Computed values

[r2SCAN+rVV10, quasi-harmonic to first order] K3BaSbTe (space group Pmmn): direction-averaged linear expansion coefficient αL(300 K) computed with the r2SCAN functional = 30.8 ppm/°C, thermodynamic Gruneisen parameter γth at T = 300 K from the r2SCAN meta-GGA = 1.77, (∂P/∂T)_V at 300 K (r2SCAN) = 1.90 MPa/K
[r2SCAN] Heusler Ru2MnGa (space group Fm-3m): mass per unit volume = 10.25 g/cm^3, cohesive energy of the solid = 5.00 eV atom⁻¹, DOS at the Fermi level = 0.433 per eV per atom
[r2SCAN+D3(BJ)] Ga6TeSe5 (space group Cm), freestanding sheet, 2 layers (remark: doubtful): cleavage energy Ecl = 0.3 J/m²
[PBEsol] CsAu (space group Pm-3m), -1.2% biaxial strain in the (110) plane: hole effective mass mh* harmonically averaged over directions = 0.129 mₑ, G_VRH = 8.52 GPa, Hill-averaged Young's modulus = 21.82 GPa, strain energy Es = 1.204 meV atom⁻¹, mean in-plane stress (negative in compression) = -0.442 GPa